Calculated properties

Q: What does HSE06 + SOC give for electrons in RbLiZn2O3 in P42/mnm?
A: The S (300 K, doping 1e+18 cm⁻³) is -356 μV/K, the S (300 K, doping 1e+19 cm⁻³) is -171 μV/K and the S (300 K, doping 1e+20 cm⁻³) is -48 μV/K.

Q: What does Boltzmann equation in r2SCAN, with Sn's mass set to 47.9 give for Al2Ti2SnSi2O13 in P312 (temperature: 300, mass of: Sn, mass: 47.9)?
A: The average lattice thermal conductivity at 300 K (BTE, r2SCAN) with the atomic mass of one element changed is 15.96 W/mK, the largest eigenvalue of κ_lat (r2SCAN, phonon BTE, T = 300 K, one element's mass altered) is 18.02 W/mK, the lowest directional κ_L at 300 K (r2SCAN, phonon BTE, mass of one element altered) is 11.85 W/mK, the lattice thermal conductivity anisotropy κ_max/κ_min at 300 K with one element's mass changed (BTE, r2SCAN) is 1.52, the orientationally averaged lattice thermal conductivity κ_l at 300 K with monoisotopic elements and mass substitution on one species (Peierls–Boltzmann equation, r2SCAN) is 16.05 W/mK and the mean relative phonon linewidth at 300 K (BTE, r2SCAN, one element's mass changed) is 1.00 %.

Q: What does r2SCAN give for Hf2SnV5S12 in P-1?
A: The E_f is -1.3 eV atom⁻¹.

Task: estimate the r2SCAN result for Y6Ru2Ag in Immm.
Answer: E_f -0.3 eV atom⁻¹

Q: What does LAK give for Cu5Au5Sn2 in P2 (1 + 1 superlattice)?
A: The average DOS within approximately ±0.4 eV of the Fermi level is 0.274 states/eV per atom.

Q: What does r2SCAN give for W3CoB4 in Pmm2?
A: The Fermi-level DOS projected onto W 5d orbitals (per eV per W atom) is 0.53, the Fermi-level DOS projected onto Co 3d orbitals (per eV per Co atom) is 0.72 and the Fermi-level DOS projected onto B 2p orbitals (per eV per B atom) is 0.079.

Q: What does r2SCAN+U give for iron vanadate in Imma?
A: The average Fe Bader charge is 2.00 e, the average V Bader charge is 2.33 e and the average O Bader charge is -1.08 e.

Task: estimate the r2SCAN+U result for CaCoP4O12 in C2/c (at 300 K).
Answer: isochoric volumetric heat capacity 2.05 MJ/(m³ K)